[DFT (r2SCAN)] Zn₄ZrHf (space group Immm): mean atomic volume = 17 Å^3/atom
[DFT (r2SCAN)] epsilon-Ti₂N: ρph(300 K) along the best-conducting direction (r2SCAN, SOC-corrected where applicable) = 12.91 μΩ cm
[r2SCAN shifted to the HSE06 gap] LaMoO4F (space group C2/m): RI (long-wavelength limit) = 1.81, ion-clamped dielectric constant = 3.26, 589 nm refractive index = 1.84, long-wavelength birefringence = 0.078, optical birefringence at 589 nm = 0.084, Abbe number Vd = 32
[DFT (r2SCAN)] AlBe₂CuS₄ (space group I4̄): calculated E_gap = 2.7 eV
[r2SCAN+rVV10] KRbGeSeS₂ (space group C2/m): bulk modulus = 20 GPa
[DFT (r2SCAN)] Li₁₂Na₂KCsSi₄O₁₆ (space group I4/m): rms atomic displacement of cesium per Cartesian direction at 298 K = 0.114 Å, rms atomic displacement of potassium per Cartesian direction at 298 K = 0.105 Å, rms atomic displacement of sodium per Cartesian direction at 298 K = 0.115 Å, rms atomic displacement of lithium per Cartesian direction at 298 K = 0.139 Å, rms atomic displacement of silicon per Cartesian direction at 298 K = 0.072 Å, rms atomic displacement of oxygen per Cartesian direction at 298 K = 0.101 Å
[DFT (r2SCAN)] Fe₄Nb₅Si₄ (space group I4/m): density of states at the Fermi level = 0.44 per eV per atom
[HSE06 with spin–orbit coupling] SrHfTeO6 (space group P-31c), holes: maximum S²σ/τ at 300 K = 10 ×10¹⁰ W/(m K² s), maximum S²σ/τ at 600 K = 12 ×10¹⁰ W/(m K² s), maximum S²σ/τ at 900 K = 13 ×10¹⁰ W/(m K² s)